Simulation summary

We ran r2SCAN meta-GGA on InZnCuTi in F-43m and found that its average Fermi velocity is 3.354 10⁵ m/s, its unscreened plasma energy averaged over polarisation directions is 3.644 eV and its product of resistivity and electron mean free path, averaged over directions is 15.46 10⁻¹⁶ Ω m².
We ran GAM on CoMn3 in Pm-3m (remark: doubtful) and found that its average Fermi velocity is 2.541 10⁵ m/s, its VRH shear modulus G is 150.7 GPa, its Young's modulus E in the Hill approximation is 380.1 GPa, its elastic stiffness coefficient c11 is 364.7 GPa, its elastic stiffness coefficient c12 is 215.8 GPa and its elastic stiffness coefficient c44 is 240.7 GPa.
When InCuPd2 in P4/mmm is calculated with r2SCAN meta-GGA (remark: doubtful), the average Fermi velocity is 6.227 10⁵ m/s.
When Ni2AuZn in I4/mmm (-2.25% biaxial strain in the (001) plane) is calculated with r2SCAN meta-GGA, the average Fermi velocity is 3.342 10⁵ m/s, the strain energy is 4.128 meV/atom and the average in-plane stress (σ_xx + σ_yy)/2 (tensile > 0) is -2.548 GPa.
We ran DFT-LDA on Pt2NbZn in P4/mmm (same cell size and shape as MgNbPt2) (remark: doubtful) and found that its average Fermi velocity is 6.091 10⁵ m/s.
We ran DFT (PBEsol) on InAuY2 in P4/mmm (remark: doubtful) and found that its average Fermi velocity is 4.272 10⁵ m/s.
We ran DFT (PBEsol) on S in Pm-3m (remark: doubtful) and found that its average Fermi velocity is 15.27 10⁵ m/s.
When AlRhPtRu in F-43m is calculated with rVV10, the average Fermi velocity is 1.899 10⁵ m/s.